Computed values

| Compound | Symmetry | Functional | Remark | Result |
|---|---|---|---|---|
| MgSc₂MoO₆ | P1, No. 1 | r²SCAN+U and HSE06 | signs depend on the cell's orientation | piezoelectric modulus d21 -0.4 pC/N; piezoelectric modulus d22 1.0 pC/N; piezoelectric modulus d23 0.4 pC/N; piezoelectric modulus d24 0.1 pC/N; piezoelectric modulus d25 0.0 pC/N; piezoelectric modulus d26 2.0 pC/N |
| V₄Si₂N | Pbam, No. 55 | r²SCAN | - | orbital-resolved DOS at EF for V 3d (eV⁻¹ per V atom) 0.91; orbital-resolved DOS at EF for Si 3p (eV⁻¹ per Si atom) 0.11; orbital-resolved DOS at EF for N 2p (eV⁻¹ per N atom) 0.046 |
| Rb₄Al₃InBi₄H₄ | P3m1, No. 156 | MACE-MPA-0 (machine-learned potential) | - | enthalpy of formation -0.25 eV atom⁻¹ |
| RbCeZnS₃ | Cmcm, No. 63 | HSE | - | computed bandgap energy 3.30 eV |